Simulation summary

- Sn4CoLa2 (Amm2, #38): r2SCAN magnetic moment 0.00 μB/formula unit
- Al3AgTe5 (Cm, #8): HSE06 net moment 0.00 μB/formula unit
- Gd3O4I (I-4m2, #119): BEEF-vdW (remark: the magnetic order is undecided) net magnetic moment per formula unit 7.00 μB
- V2TaMoO8 (Cm, #8): AM05+U (remark: another spin order may be lower) total magnetic moment 5.00 μB/formula unit
- NiYAs (P6_3/mmc, #194): r2SCAN net moment per formula unit 0.00 μB
- Ga4NiCo2Ir (R-3m, #166): LDA (remark: other calculations of this phase find no net moment) net moment 1.23 μB/formula unit
- B2 CoTi: WC total spin moment 0.79 μB/formula unit
- 2H-MnBaO3 (P6_3/mmc, #194): r²SCAN+U magnetic moment per formula unit 0.00 μB